K2NiF4-type dicalcium silicate, oxygen vacancy (VO), Wyckoff position 4c at (0, 0.5, 0) by HSE06 hybrid DFT (remark: further charges may be stable) → (+/2+) double donor level above the valence band 3.41 eV, (+/2+) double donor level below the conduction band 2.72 eV, (0/+) donor level above the valence band 3.68 eV, (0/+) donor level below the conduction band 2.45 eV
2H-SnS2 (space group P-3m1), N on S's site by r2SCAN+rVV10 with HSE06 band edges (remark: further charges may be stable) → (0/3+) transition level above the valence band 0.79 eV, (0/3+) transition level below the conduction band 1.53 eV, (−/0) acceptor level above the valence band 1.27 eV, (−/0) acceptor level below the conduction band 1.05 eV
orthorhombic ZnGeN2 (space group Pna21), interstitial H by r2SCAN with HSE06 band edges → (−/+) transition level above the valence band 3.01 eV, (−/+) transition level below the conduction band 0.24 eV
CdCu<sub>2</sub>SiSeS<sub>3</sub> (space group Cm), fluorine replacing selenium (FSe) by r2SCAN with HSE06 band edges → (−/+) transition level above the valence band 1.88 eV, (−/+) transition level below the conduction band 0.21 eV
BiGaPt<sub>2</sub>Zr<sub>2</sub> (space group I-42d), tellurium replacing bismuth (TeBi) by r2SCAN with HSE06 band edges (remark: further charges may be stable) → (0/+) donor level above the valence band 1.22 eV, (0/+) donor level below the conduction band 0.02 eV
C22H8F8 (space group P-1), F vacancy, site 2i at 0.49 0.99 0.35 by r2SCAN+rVV10 with HSE06 band edges → (−/0) acceptor level above the valence band 1.61 eV, (−/0) acceptor level below the conduction band 1.82 eV
amorphous La2Si2O7, P on Si's site, mean over sites by HSE06 hybrid DFT (remark: this method failed its lab check; a learned potential made the glass; the carrier often lies away from the defect) → (0/+) donor level above the valence band 4.98 eV, (0/+) donor level below the conduction band 0.86 eV, (−/0) acceptor level above the valence band 3.85 eV, (−/0) acceptor level below the conduction band 1.98 eV
Hf<sub>3</sub>GeO<sub>8</sub> (space group P-43m), niobium replacing hafnium (NbHf) by HSE06 hybrid DFT → (0/+) donor level above the valence band 3.10 eV, (0/+) donor level below the conduction band 3.00 eV, (−/0) acceptor level above the valence band 4.87 eV, (−/0) acceptor level below the conduction band 1.23 eV
TaAg<sub>3</sub>S<sub>4</sub> (space group P-43m), tungsten replacing tantalum (WTa) by DD-RSH-CAM → (0/+) donor level above the valence band 1.46 eV, (0/+) donor level below the conduction band 2.27 eV, (−/0) acceptor level above the valence band 2.80 eV, (−/0) acceptor level below the conduction band 0.93 eV
Nb<sub>2</sub>Ca<sub>4</sub>O<sub>9</sub> (space group P2<sub>1</sub>/c), niobium vacancy (VNb), site multiplicity 4, Wyckoff letter e, coordinates 0.33 0.51 0.16 by r2SCAN with HSE06 band edges → (2+/3+) triple donor level above the valence band 1.53 eV, (2+/3+) triple donor level below the conduction band 3.41 eV, (2−/−) double acceptor level above the valence band 1.67 eV, (2−/−) double acceptor level below the conduction band 3.28 eV, (3−/2−) triple acceptor level above the valence band 2.11 eV, (3−/2−) triple acceptor level below the conduction band 2.84 eV
Ca<sub>2</sub>GeSiN<sub>4</sub> (space group I-4), germanium vacancy (VGe) by HSE06 hybrid DFT (remark: further charges may be stable) → (2+/4+) transition level above the valence band 0.96 eV, (2+/4+) transition level below the conduction band 4.05 eV, (3−/2+) transition level above the valence band 2.08 eV, (3−/2+) transition level below the conduction band 2.93 eV, (4−/3−) transition level above the valence band 2.57 eV, (4−/3−) transition level below the conduction band 2.44 eV
monoclinic hafnium oxide (space group P2<sub>1</sub>/c), pair made of nitrogen replacing oxygen and tin replacing hafnium (NO–SnHf) by PBE0 (remark: the host may rearrange around N_O–Sn_Hf(+5)) → (4+/5+) transition level above the valence band 0.78 eV
calcium metasilicate-walstromite, fluorine replacing oxygen (FO), Wyckoff site 2i, x = 0.45, y = 0.69, z = 0.86 by r2SCAN with HSE06 band edges → (−/+) transition level above the valence band 4.39 eV, (−/+) transition level below the conduction band 2.21 eV
HfSiO4 (space group I41/amd), Hf vacancy by PBE0 (remark: v_Hf(-4) may not be converged) → (4−/2−) transition level above the valence band 2.53 eV
Ca4NiO6 (space group R-3c), Ca on Ni's site by r2SCAN with HSE06 band edges (remark: further charges may be stable) → (2−/−) double acceptor level above the valence band 1.25 eV, (2−/−) double acceptor level below the conduction band 1.79 eV
CsNiCl3-type cesium cadmium bromide, silver replacing cadmium (AgCd) by HSE06 hybrid DFT → (0/+) donor level above the valence band 0.37 eV, (0/+) donor level below the conduction band 3.75 eV, (−/0) acceptor level above the valence band 1.19 eV, (−/0) acceptor level below the conduction band 2.93 eV